{"formula": "amorphous Co59B30Ta11", "xc": "r2SCAN", "remark": "a learned potential made the glass", "S_vib(300 K) [k_B per atom]": 2.84, "zero-point vibrational energy [meV atom⁻¹]": 54.3}
{"formula": "amorphous Ge38As19Se43", "xc": "r2SCAN+rVV10", "remark": "a learned potential made the glass", "S_vib(300 K) [k_B per atom]": 4.69, "zero-point vibrational energy [meV atom⁻¹]": 27.8}
{"formula": "amorphous AlHfSiZrON (19.1 at.% Al, 16.7 at.% Hf, 2 at.% Si, 2 at.% Zr, 40.3 at.% O and 19.9 at.% N)", "xc": "r2SCAN+rVV10", "remark": "a learned potential made the glass", "S_vib(300 K) [k_B per atom]": 2.01, "zero-point vibrational energy [meV atom⁻¹]": 80.5}
{"formula": "amorphous Si90B10 oxide", "xc": "r2SCAN+rVV10", "remark": "a learned potential made the glass", "S_vib(300 K) [k_B per atom]": 1.66, "zero-point vibrational energy [meV atom⁻¹]": 107}
{"formula": "amorphous magnesium silicon boron aluminum oxide (Mg₀.₃₅Si₀.₃B₀.₂₇Al₀.₀₈O₁.₄₇₅)", "xc": "r2SCAN+rVV10", "remark": "a learned potential made the glass", "S_vib(300 K) [k_B per atom]": 1.73, "zero-point vibrational energy [meV atom⁻¹]": 101}
{"formula": "Zr-Al glass (27 at.% Al, balance Zr)", "xc": "r2SCAN", "remark": "a learned potential made the glass", "S_vib(300 K) [k_B per atom]": 4.16, "zero-point vibrational energy [meV atom⁻¹]": 31.2}
{"formula": "amorphous zinc germanium gallium tungsten oxide (Zn₀.₄₈Ge₀.₃Ga₀.₁₂W₀.₁O₁.₅₆)", "xc": "r2SCAN+rVV10", "remark": "a learned potential made the glass", "S_vib(300 K) [k_B per atom]": 2.56, "zero-point vibrational energy [meV atom⁻¹]": 69.4}
{"formula": "amorphous zinc silicon tungsten oxide (Zn₀.₅₉Si₀.₂₁W₀.₂O₁.₆₁)", "xc": "r2SCAN+rVV10", "remark": "a learned potential made the glass", "S_vib(300 K) [k_B per atom]": 2.53, "zero-point vibrational energy [meV atom⁻¹]": 74.3}
{"formula": "amorphous gallium germanium silicon oxide (Ga₀.₅₂Ge₀.₂₈Si₀.₂O₁.₇₄)", "xc": "r2SCAN+rVV10", "remark": "a learned potential made the glass", "S_vib(300 K) [k_B per atom]": 2.16, "zero-point vibrational energy [meV atom⁻¹]": 80.9}
{"formula": "amorphous Se-Ge (13 at.% Ge, balance Se)", "xc": "r2SCAN+rVV10", "remark": "a learned potential made the glass", "S_vib(300 K) [k_B per atom]": 5.17, "zero-point vibrational energy [meV atom⁻¹]": 26.1}
{"formula": "amorphous magnesium silicon oxide (Mg₀.₅Si₀.₅O₁.₅)", "xc": "r2SCAN+rVV10", "remark": "a learned potential made the glass", "S_vib(300 K) [k_B per atom]": 1.79, "zero-point vibrational energy [meV atom⁻¹]": 91.4}
{"formula": "amorphous hafnium niobium oxide (Hf₀.₆₇Nb₀.₃₃O₂.₁₆₅)", "xc": "r2SCAN+rVV10", "remark": "a learned potential made the glass", "S_vib(300 K) [k_B per atom]": 2.39, "zero-point vibrational energy [meV atom⁻¹]": 69.4}
{"formula": "amorphous ITO (Sn:In = 62:38)", "xc": "r2SCAN+rVV10", "remark": "a learned potential made the glass", "S_vib(300 K) [k_B per atom]": 2.48, "zero-point vibrational energy [meV atom⁻¹]": 66.0}
{"formula": "amorphous aluminum boron germanium titanium oxide (Al₀.₅₇B₀.₂₂Ge₀.₁₆Ti₀.₀₅O₁.₆₀₅)", "xc": "r2SCAN+rVV10", "remark": "a learned potential made the glass", "S_vib(300 K) [k_B per atom]": 1.68, "zero-point vibrational energy [meV atom⁻¹]": 96.4}
{"formula": "W-Ta glass (21 at.% Ta, balance W)", "xc": "r2SCAN", "remark": "a learned potential made the glass; some cells are partly ordered", "S_vib(300 K) [k_B per atom]": 4.65, "zero-point vibrational energy [meV atom⁻¹]": 24.9}
{"formula": "amorphous La61Zr39 oxide", "xc": "r2SCAN+rVV10", "remark": "a learned potential made the glass", "S_vib(300 K) [k_B per atom]": 2.84, "zero-point vibrational energy [meV atom⁻¹]": 55.8}
{"formula": "Ta₇C₃ glass", "xc": "r2SCAN", "remark": "a learned potential made the glass", "S_vib(300 K) [k_B per atom]": 3.49, "zero-point vibrational energy [meV atom⁻¹]": 50.3}
{"formula": "amorphous HfSiON (21.4 at.% Hf, 13.1 at.% Si, 58.3 at.% O and 7.2 at.% N)", "xc": "r2SCAN+rVV10", "remark": "a learned potential made the glass", "S_vib(300 K) [k_B per atom]": 2.14, "zero-point vibrational energy [meV atom⁻¹]": 81.9}
{"formula": "amorphous Sb49Ge19Te32", "xc": "r2SCAN+rVV10", "remark": "a learned potential made the glass", "S_vib(300 K) [k_B per atom]": 5.68, "zero-point vibrational energy [meV atom⁻¹]": 19.5}
{"formula": "amorphous HfSiAlON (19.6 at.% Hf, 9.4 at.% Si, 5.9 at.% Al, 61.1 at.% O and 3.9 at.% N)", "xc": "r2SCAN+rVV10", "remark": "a learned potential made the glass", "S_vib(300 K) [k_B per atom]": 2.09, "zero-point vibrational energy [meV atom⁻¹]": 81.3}
{"formula": "amorphous Hf-Si-O (cation ratio Hf:Si = 70:30)", "xc": "r2SCAN+rVV10", "remark": "a learned potential made the glass", "S_vib(300 K) [k_B per atom]": 2.23, "zero-point vibrational energy [meV atom⁻¹]": 78.6}
{"formula": "amorphous SiON (36 at.% Si, 48 at.% O and 16 at.% N)", "xc": "r2SCAN+rVV10", "remark": "a learned potential made the glass; the cells have voids", "S_vib(300 K) [k_B per atom]": 1.52, "zero-point vibrational energy [meV atom⁻¹]": 107}
{"formula": "amorphous aluminum phosphorus boron oxide (Al₀.₄₉P₀.₃B₀.₂₁O₁.₈)", "xc": "r2SCAN+rVV10", "remark": "a learned potential made the glass", "S_vib(300 K) [k_B per atom]": 1.67, "zero-point vibrational energy [meV atom⁻¹]": 105}
{"formula": "Co-Zr-Fe glass (14 at.% Zr and 12 at.% Fe, balance Co)", "xc": "r2SCAN", "remark": "a learned potential made the glass; some cells are partly ordered", "S_vib(300 K) [k_B per atom]": 3.72, "zero-point vibrational energy [meV atom⁻¹]": 34.6}
{"formula": "amorphous Cu63N16Ti14Ni7", "xc": "r2SCAN", "remark": "a learned potential made the glass; the alloy has partly unmixed; some cells are partly ordered", "S_vib(300 K) [k_B per atom]": 3.56, "zero-point vibrational energy [meV atom⁻¹]": 42.2}
{"formula": "amorphous indium silicon tin oxide (In₀.₈₈Si₀.₀₆Sn₀.₀₆O₁.₅₆)", "xc": "r2SCAN+rVV10", "remark": "a learned potential made the glass", "S_vib(300 K) [k_B per atom]": 2.62, "zero-point vibrational energy [meV atom⁻¹]": 63.4}
{"formula": "amorphous Sn42Ga29In15Zn14 oxide", "xc": "r2SCAN+rVV10", "remark": "a learned potential made the glass", "S_vib(300 K) [k_B per atom]": 2.42, "zero-point vibrational energy [meV atom⁻¹]": 67.3}
{"formula": "amorphous boron aluminum silicon magnesium oxide (B₀.₆₅Al₀.₁₉Si₀.₁Mg₀.₀₆O₁.₅₂)", "xc": "r2SCAN+rVV10", "remark": "a learned potential made the glass", "S_vib(300 K) [k_B per atom]": 1.66, "zero-point vibrational energy [meV atom⁻¹]": 117}
{"formula": "amorphous SiMgON (35.9 at.% Si, 4.9 at.% Mg, 24.3 at.% O and 34.9 at.% N)", "xc": "r2SCAN+rVV10", "remark": "a learned potential made the glass", "S_vib(300 K) [k_B per atom]": 1.37, "zero-point vibrational energy [meV atom⁻¹]": 106}
{"formula": "Zr₃Ni glass", "xc": "r2SCAN", "remark": "a learned potential made the glass", "S_vib(300 K) [k_B per atom]": 4.61, "zero-point vibrational energy [meV atom⁻¹]": 25.5}
{"formula": "Fe-B-Al glass (19 at.% B and 17 at.% Al, balance Fe)", "xc": "r2SCAN", "remark": "a learned potential made the glass", "S_vib(300 K) [k_B per atom]": 2.86, "zero-point vibrational energy [meV atom⁻¹]": 51.1}
{"formula": "amorphous Sb₃Se₇", "xc": "r2SCAN+rVV10", "S_vib(300 K) [k_B per atom]": 5.41, "zero-point vibrational energy [meV atom⁻¹]": 22.2}